Computed values

| crystal | space group | system | theory | remark | result | experiment |
|---|---|---|---|---|---|---|
| MnAu5Bi | P4/mmm | - | r²SCAN | - | zz component of the Mn electric-field-gradient tensor in its principal axis system -0.32 ×10²¹ V/m²; ηQ(Mn) 0.85; absolute value of eQV_zz/h at the manganese nucleus 2.52 MHz; highest nuclear quadrupole resonance frequency of manganese 0.683 MHz; zz component of the Bi electric-field-gradient tensor in its principal axis system 11.4 ×10²¹ V/m²; ηQ(Bi) 0.22 | - |
| Ag6Mo2O7ClF3 | P3m1 | - | r2SCAN shifted to the HSE06 gap | - | static refractive index n(0) 2.13; high-frequency dielectric constant ε∞ 4.55; real refractive index (589 nm) 2.22; static electronic birefringence 0.057; birefringence value (Δn) at λ = 589 nm 0.072; Abbe coefficient 16 | - |
| MgBeSi2As4 | I-4 | electrons | HSE06+SOC | - | thermopower S with 1e+18 carriers/cm³ at 300 K -382 μV K⁻¹; thermopower S with 1e+19 carriers/cm³ at 300 K -199 μV K⁻¹; thermopower S with 1e+20 carriers/cm³ at 300 K -104 μV K⁻¹; thermopower S with 1e+21 carriers/cm³ at 300 K -41 μV K⁻¹ | - |
| AgNi2Ga | P4/mmm | - | GGA-PBEsol | without LO-TO splitting | highest optical phonon frequency at Γ 257 cm⁻¹ | - |
| Cr2GaC | P63/mmc | - | HSE | - | orientation-averaged shear modulus G 95.0 GPa; polycrystalline elastic modulus E 229 GPa; aggregate Poisson's ratio 0.202; c11 276 GPa; c12 86.7 GPa; c13 48.8 GPa | - |
| BaSiN2 | Cmce | Si on N's site, site 8f at 0 0.1 0.42, in the growth that favours it most | r2SCAN with HSE06 band edges | further charges may be stable | formation energy for EF in the middle of the band gap 4.30 eV | - |
| Bi3OBr7 | P3m1 | - | HSE | - | calculated Eg^dir 3.05 eV; calculated Eg^SOC 2.12 eV; calculated lowest direct energy gap with spin–orbit effects 2.39 eV | - |
| La2MnFe2 | C2/m | - | r²SCAN | - | worst-axis resistivity scaling figure of merit ρ0 × λ 41.4 ×10⁻¹⁶ Ω m² | - |
| eta-Mn3N2 | - | +1.5% biaxial strain in the (001) plane | r²SCAN | - | a-axis length 3.006 angstrom; c lattice constant 12.01 angstrom; volumetric mass density 5.900 g/cm³; average nearest-neighbor distance ⟨dNN⟩ 1.988 angstrom; shortest bond length from Mn to its first coordination sphere 1.927 angstrom; d_max from Mn to its first coordination shell 2.127 angstrom | unstrained Mn3N2 (tetragonal, I4/mmm): a = 2.974, c = 12.126 Å |
| Ga3Al2B3P8 | P222 | neutral boron vacancy (site 3 of 3), 32-atom cell, from the pure elements | GGA-PBEsol | - | formation energy E_f 2.73 eV | - |
| LaRuZnB2 | I-4m2 | - | HSE12s | - | lowest optical-branch frequency at the BZ center (negative for an imaginary mode) 92.02 cm⁻¹ | - |
| Rb2MnTiS4 | Fddd | - | r2SCAN+rVV10 | - | V/N 28.3 Å3/atom | - |
| CoSb2O3Cl2 | P-1 | - | r2SCAN+U+rVV10 | - | mean atomic spin moment of cobalt including its induced spin density 3 μB | - |
| La8PtAu2 | C2/m | - | r²SCAN | - | CIELAB lightness L* 85; a* -1; b* value 4; CIELAB chroma C* 4 | - |
| ZnCr2O4 (110)/Bi2Al4O9 (100) interface | - | - | r2SCAN+rVV10 | - | W_sep 1.06 J/m^2; shortest film–substrate distance 1.87 angstrom; interface dipole 0.35 eV | - |
| Rb2TlVI6 | R-3 | - | HSE | - | largest sphere-integrated V moment magnitude 1.99 μB | - |